Simulation summary

Crystal, Symmetry, Method, Result
Mo2BC, Cmcm, DFT-PBEsol, unit cell volume 162.8 Å³; number of formula units Z 4
intermetallic Sr2Ni4Ga3Sn, P-4m2, DFT-r2SCAN, unit cell volume 183.5 Å³; number of formula units Z 1; volume per atom 18.35 Å³
sodium bismuth titanium oxide NaBiTi2O6, P4/mmm, WC, unit cell volume (Z = 1) 116.1 Å³
Hf3N2O3, Cmcm, PET-OMAD-S (machine-learned potential), unit cell volume 438.9 Å³; number of atoms in the cell 32; volume per atom 13.72 Å³